Simulation summary

Y2Au4In3 (space group P-3m1, no. 164); r2SCAN; ħω_p: 4.67 eV; square root of the mean-square Fermi velocity: 6.96 ×10⁵ m/s; ρλ: 17.0 ×10⁻¹⁶ Ω m²; minimum plasma energy ħω_p: 4.61 eV; highest plasma frequency ωp in any direction: 4.77 eV; ρ0λ along the best axis: 16.0 ×10⁻¹⁶ Ω m²
Sr2NiAuAs2 (space group P-6m2, no. 187); r2SCAN; ħω_p: 3.32 eV; square root of the mean-square Fermi velocity: 5.10 ×10⁵ m/s; ρλ: 27.2 ×10⁻¹⁶ Ω m²; minimum plasma energy ħω_p: 0.44 eV; highest plasma frequency ωp in any direction: 4.06 eV; ρ0λ along the best axis: 18.8 ×10⁻¹⁶ Ω m²
Sc6AuBi2 (space group P-62m); r2SCAN; ħω_p: 2.00 eV; square root of the mean-square Fermi velocity: 2.47 ×10⁵ m/s; ρλ: 31.3 ×10⁻¹⁶ Ω m²; minimum plasma energy ħω_p: 1.35 eV; highest plasma frequency ωp in any direction: 2.90 eV; ρ0λ along the best axis: 15.5 ×10⁻¹⁶ Ω m²
Ca5Ag6In (space group Immm, no. 71); r2SCAN; ħω_p: 4.02 eV; square root of the mean-square Fermi velocity: 5.27 ×10⁵ m/s; ρλ: 18.0 ×10⁻¹⁶ Ω m²; minimum plasma energy ħω_p: 3.66 eV; highest plasma frequency ωp in any direction: 4.61 eV; ρ0λ along the best axis: 13.8 ×10⁻¹⁶ Ω m²
Pd7S4 (space group P2_12_12, no. 18); r2SCAN; ħω_p: 2.30 eV; square root of the mean-square Fermi velocity: 2.74 ×10⁵ m/s; ρλ: 27.8 ×10⁻¹⁶ Ω m²; minimum plasma energy ħω_p: 1.84 eV; highest plasma frequency ωp in any direction: 2.87 eV; ρ0λ along the best axis: 19.3 ×10⁻¹⁶ Ω m²
Sc8SiSe4S3 (space group R-3m, no. 166); r2SCAN; ħω_p: 3.58 eV; square root of the mean-square Fermi velocity: 4.50 ×10⁵ m/s; ρλ: 18.7 ×10⁻¹⁶ Ω m²; minimum plasma energy ħω_p: 2.86 eV; highest plasma frequency ωp in any direction: 3.90 eV; ρ0λ along the best axis: 15.9 ×10⁻¹⁶ Ω m²
La2Zn (space group Pnma); r2SCAN; ħω_p: 1.70 eV; square root of the mean-square Fermi velocity: 2.30 ×10⁵ m/s; ρλ: 42.2 ×10⁻¹⁶ Ω m²; minimum plasma energy ħω_p: 1.63 eV; highest plasma frequency ωp in any direction: 1.79 eV; ρ0λ along the best axis: 39.2 ×10⁻¹⁶ Ω m²
NbPS (space group Immm); r2SCAN; ħω_p: 2.69 eV; square root of the mean-square Fermi velocity: 3.20 ×10⁵ m/s; ρλ: 23.3 ×10⁻¹⁶ Ω m²; minimum plasma energy ħω_p: 1.70 eV; highest plasma frequency ωp in any direction: 3.13 eV; ρ0λ along the best axis: 18.2 ×10⁻¹⁶ Ω m²
MnPd4Au3 (space group I4/mmm); r2SCAN; ħω_p: 5.26 eV; square root of the mean-square Fermi velocity: 6.94 ×10⁵ m/s; ρλ: 14.3 ×10⁻¹⁶ Ω m²; minimum plasma energy ħω_p: 5.25 eV; highest plasma frequency ωp in any direction: 5.26 eV; ρ0λ along the best axis: 13.6 ×10⁻¹⁶ Ω m²
PdHg4 (space group Im-3m, no. 229); r2SCAN; ħω_p: 4.15 eV; square root of the mean-square Fermi velocity: 8.61 ×10⁵ m/s; ρλ: 25.2 ×10⁻¹⁶ Ω m²
MgFe2RuC (space group P4/mmm, no. 123); r2SCAN; ħω_p: 2.07 eV; square root of the mean-square Fermi velocity: 2.56 ×10⁵ m/s; ρλ: 31.6 ×10⁻¹⁶ Ω m²; minimum plasma energy ħω_p: 2.04 eV; highest plasma frequency ωp in any direction: 2.08 eV; ρ0λ along the best axis: 31.3 ×10⁻¹⁶ Ω m²
Y3Mg3Ir2Pt (space group P-62m, no. 189); r2SCAN; ħω_p: 2.90 eV; square root of the mean-square Fermi velocity: 3.32 ×10⁵ m/s; ρλ: 22.3 ×10⁻¹⁶ Ω m²; minimum plasma energy ħω_p: 2.58 eV; highest plasma frequency ωp in any direction: 3.45 eV; ρ0λ along the best axis: 14.8 ×10⁻¹⁶ Ω m²
delta′-LiAl3 (space group Pm-3m); r2SCAN; ħω_p: 8.93 eV; square root of the mean-square Fermi velocity: 12.8 ×10⁵ m/s; ρλ: 8.10 ×10⁻¹⁶ Ω m²
EuPtGe (space group P2_13, no. 198); r2SCAN; ħω_p: 2.27 eV; square root of the mean-square Fermi velocity: 3.40 ×10⁵ m/s; ρλ: 38.8 ×10⁻¹⁶ Ω m²; transport spin polarisation: -41 %
CuGa6 (space group Cmcm); r2SCAN; ħω_p: 7.19 eV; square root of the mean-square Fermi velocity: 9.98 ×10⁵ m/s; ρλ: 10.0 ×10⁻¹⁶ Ω m²; minimum plasma energy ħω_p: 6.27 eV; highest plasma frequency ωp in any direction: 8.05 eV; ρ0λ along the best axis: 8.47 ×10⁻¹⁶ Ω m²
TiTaMo6 (space group P4/mmm, no. 123); r2SCAN; ħω_p: 6.98 eV; square root of the mean-square Fermi velocity: 7.48 ×10⁵ m/s; ρλ: 8.03 ×10⁻¹⁶ Ω m²; minimum plasma energy ħω_p: 6.86 eV; highest plasma frequency ωp in any direction: 7.22 eV; ρ0λ along the best axis: 7.70 ×10⁻¹⁶ Ω m²
LaPd2Zn4 (space group P4_2/mnm, no. 136); r2SCAN; ħω_p: 4.54 eV; square root of the mean-square Fermi velocity: 6.20 ×10⁵ m/s; ρλ: 15.8 ×10⁻¹⁶ Ω m²; minimum plasma energy ħω_p: 3.98 eV; highest plasma frequency ωp in any direction: 5.48 eV; ρ0λ along the best axis: 11.1 ×10⁻¹⁶ Ω m²
Ca4RhAg2 (space group R-3m); r2SCAN; ħω_p: 3.26 eV; square root of the mean-square Fermi velocity: 4.89 ×10⁵ m/s; ρλ: 23.5 ×10⁻¹⁶ Ω m²; minimum plasma energy ħω_p: 3.23 eV; highest plasma frequency ωp in any direction: 3.33 eV; ρ0λ along the best axis: 22.7 ×10⁻¹⁶ Ω m²
CaPd5As2 (space group Immm, no. 71); r2SCAN; ħω_p: 3.30 eV; square root of the mean-square Fermi velocity: 3.25 ×10⁵ m/s; ρλ: 16.7 ×10⁻¹⁶ Ω m²; minimum plasma energy ħω_p: 2.93 eV; highest plasma frequency ωp in any direction: 3.62 eV; ρ0λ along the best axis: 14.4 ×10⁻¹⁶ Ω m²
MoCr (space group Pm-3m, no. 221); r2SCAN; ħω_p: 6.48 eV; square root of the mean-square Fermi velocity: 6.79 ×10⁵ m/s; ρλ: 8.39 ×10⁻¹⁶ Ω m²; transport spin polarisation: -24 %
Ni2FeS4 (space group Imma); r2SCAN; ħω_p: 2.44 eV; square root of the mean-square Fermi velocity: 3.07 ×10⁵ m/s; ρλ: 27.1 ×10⁻¹⁶ Ω m²; minimum plasma energy ħω_p: 2.33 eV; highest plasma frequency ωp in any direction: 2.53 eV; ρ0λ along the best axis: 25.5 ×10⁻¹⁶ Ω m²
Sr2Pt3AgAs4 (space group P-4m2, no. 115); r2SCAN; ħω_p: 3.91 eV; square root of the mean-square Fermi velocity: 6.86 ×10⁵ m/s; ρλ: 22.8 ×10⁻¹⁶ Ω m²; minimum plasma energy ħω_p: 2.71 eV; highest plasma frequency ωp in any direction: 4.39 eV; ρ0λ along the best axis: 18.2 ×10⁻¹⁶ Ω m²
Pr2Re3B6 (space group C2/c, no. 15); r2SCAN; ħω_p: 2.29 eV; square root of the mean-square Fermi velocity: 2.52 ×10⁵ m/s; ρλ: 25.8 ×10⁻¹⁶ Ω m²; minimum plasma energy ħω_p: 1.82 eV; highest plasma frequency ωp in any direction: 2.80 eV; ρ0λ along the best axis: 18.3 ×10⁻¹⁶ Ω m²
La2Y3Sn4 (space group P2_1/c, no. 14); r2SCAN; ħω_p: 1.68 eV; square root of the mean-square Fermi velocity: 2.51 ×10⁵ m/s; ρλ: 46.5 ×10⁻¹⁶ Ω m²; minimum plasma energy ħω_p: 1.17 eV; highest plasma frequency ωp in any direction: 2.04 eV; ρ0λ along the best axis: 32.5 ×10⁻¹⁶ Ω m²